Simulation summary

PET-OMAD-S (machine-learned potential) gives V5B6 [Cmmm, No. 65] (under biaxial strain of +2.4% in the (001) plane) a strain energy of 18.08 meV/atom and an avg. in-plane stress (+ = tension) of 13.70 GPa.
r2SCAN+rVV10 gives BaSr2SnSe4 [Imma, No. 74] a hull distance of 69 meV/atom, a cohesive energy (E_coh) of 4.41 eV per atom, a ρ of 4.98 g/cc and a formation energy with SOC of -1.854 eV per atom.